According to r²SCAN, tetragonal Zn$_{11}$Tl (No. 141) has a conventional cell volume of 773.3 Å³ and a number of formula units Z of 4.
According to r²SCAN, rhombohedral Cs$_4$BaSb$_2$ (No. 160) has a volume of the unit cell (hexagonal axes, 21 atoms) of 1072 Å³ and a volume per atom of 51.05 Å³.
At the MACE-MPA-0 (machine-learned potential) level, GaAlSiO (P3m1) shows a volume of the unit cell (Z = 1) of 74.18 Å³.
According to r²SCAN, rhombohedral Mg$_5$Ga (No. 155) has a unit-cell volume (hexagonal axes, Z = 3) of 380.1 Å³.